{"formula": "Co2 Ga1 Ge2", "sg": "C2/c", "xc": "DFT (r2SCAN)", "ΔH_f [eV/atom]": 0.01}
{"formula": "Ca1 Sb1 Sr1", "sg": "I4/mmm", "xc": "DFT (PBEsol)", "ΔH_f [eV/atom]": -0.96}
{"formula": "β-ZnP2", "sg": "P21/c", "xc": "DFT (r2SCAN)", "ΔH_f [eV/atom]": -0.33, "experiment": "ZnP2 (phase not stated): formation enthalpy -101.7 kJ/mol, or -0.3513 eV/atom (298 K, relative to white phosphorus)"}
{"formula": "Gd3 P6 Pd20", "sg": "Fm-3m", "xc": "PBE+U", "ΔH_f [eV/atom]": -0.72}
{"formula": "Fe1 Ge1 Mn1 Ti1", "sg": "F-43m", "xc": "DFT (r2SCAN)", "ΔH_f [eV/atom]": -0.25}
{"formula": "Ge5SiC4", "sg": "Cm", "xc": "PET-MAD-S 1.6 (machine-learned potential)", "ΔH_f [eV/atom]": 0.68}
{"formula": "Ir2 Sc1 Zr1", "sg": "P4/mmm", "xc": "DFT (PBEsol)", "ΔH_f [eV/atom]": -0.90}
{"formula": "C1 Hf1 N1 Zr1", "sg": "R3m", "xc": "DFT (r2SCAN)", "ΔH_f [eV/atom]": -1.55}
{"formula": "Ag2 Br6 W1", "sg": "R-3", "xc": "SCAN+rVV10", "remark": "doubtful: it includes the strain energy of another functional's geometry", "ΔH_f [eV/atom]": -0.53}
{"formula": "K4 Mg1 O12 Pu3", "sg": "Im-3m", "xc": "DFT (r2SCAN)", "ΔH_f [eV/atom]": -2.57}
{"formula": "YSbO3", "sg": "R-3", "xc": "r2SCAN+rVV10", "ΔH_f [eV/atom]": -2.60}
{"formula": "Cu3 Sb4 Tb3", "sg": "I-43d", "xc": "DFT (r2SCAN)", "ΔH_f [eV/atom]": -0.86}
{"formula": "Co7 K4 O16", "sg": "P21", "xc": "DFT (r2SCAN)", "ΔH_f [eV/atom]": -1.22}
{"formula": "Al4 Ta1 Ti3", "sg": "C2", "xc": "DFT (PBEsol)", "ΔH_f [eV/atom]": -0.29}
{"formula": "dry ice (CO2)", "xc": "rVV10", "ΔH_f [eV/atom]": -1.45}
{"formula": "Mg1 P2 Pd5", "sg": "Immm", "xc": "DFT (r2SCAN)", "ΔH_f [eV/atom]": -0.53}